DFT results

| crystal | symmetry | method | formation enthalpy [eV/atom] |
|---|---|---|---|
| Sr4O3 | P-43m | vdW-DF-C09 | -2.45 |
| Cu2AlTeSe2 | Cmc21 | r2SCAN meta-GGA | -0.45 |